Calculated properties

BaZnSe2 (Cmc21) by r²SCAN -> computed band gap 2.02 eV
LuRhCd4 (F-43m) by r²SCAN -> computed band gap 0.00 eV